Within r2SCAN+rVV10, amorphous GeSbTe (atomic ratio Ge:Sb:Te = 25:40:35) (remark: a learned potential made the glass) is found to have a harmonic specific heat at 100 K of 0.178 J g⁻¹ K⁻¹, a harmonic specific heat at 150 K of 0.200 J g⁻¹ K⁻¹, a harmonic specific heat at 200 K of 0.210 J g⁻¹ K⁻¹, a harmonic specific heat at 250 K of 0.215 J g⁻¹ K⁻¹, a harmonic specific heat at 300 K of 0.217 J g⁻¹ K⁻¹ and a harmonic specific heat at 400 K of 0.220 J g⁻¹ K⁻¹.